{"formula": "Hf4AsSnN2", "sg": "#187", "xc": "PBEsol", "bulk modulus K [GPa]": 175}
{"formula": "Y12Al3O5", "sg": "#230", "xc": "r2SCAN", "bulk modulus K [GPa]": 72}
{"formula": "NiAuGe2", "sg": "#164", "xc": "r2SCAN", "bulk modulus K [GPa]": 128}
{"formula": "Mg4Pt2Cu", "sg": "R-3m", "xc": "r2SCAN", "bulk modulus K [GPa]": 90}
{"formula": "Sr2Cu2Sn", "sg": "#71", "xc": "r2SCAN", "bulk modulus K [GPa]": 48}
{"formula": "Gd3ScO6", "sg": "#36", "xc": "r2SCAN", "bulk modulus K [GPa]": 141}
{"formula": "Ta2Mn3Ir", "sg": "#166", "xc": "r2SCAN", "bulk modulus K [GPa]": 177}
{"formula": "Ca2Pt3GaSi4", "sg": "#115", "xc": "r2SCAN", "bulk modulus K [GPa]": 124}